Simulation summary

triclinic CrSnSeO4 (No. 2) was studied in r2SCAN+U+rVV10, where its volume of the conventional unit cell (56 atoms) equals 762.2 Å³ and its volume per atom equals 13.61 Å³.